First-principles data

Q: What does r2SCAN give for the monoclinic Dy5SiS5(010) surface (space group No. 12)?
A: The r2SCAN-calculated energy of nondissociative adsorption of NH3 is -1.06 eV.

Task: estimate the r2SCAN result for the tetragonal NiZnGa4(110) surface (space group No. 140).
Answer: r2SCAN-calculated energy of nondissociative adsorption of NH3 -0.55 eV